Within HSE06 with spin-orbit coupling, sulvanite Cu3NbS4 in P-43m is found to have a uniaxial spin fraction at the CB edge (HSE06) of 50 %, a HSE06 spin splitting at the conduction band minimum of 0.000 meV, a bandgap calculated using HSE06 with SOC of 2.60 eV, a VBM spin splitting (HSE06) of 0.000 meV, a spin-orbit split-off energy Δ_SO (HSE06) of 0.036 eV and a linear-in-k spin-splitting parameter of the valence band edge from HSE06 of 0.00 eV Å.